Simulation summary

Compound  Space group  Method  Remark  Net magnetic moment [μB/formula unit]
Ba$_{3}$FeIrO$_{7}$  I4mm  r2SCAN meta-GGA  the magnetic order is undecided  0.00
Li$_{2}$Pd$_{3}$O$_{7}$  C2/m  r2SCAN meta-GGA  -  0.00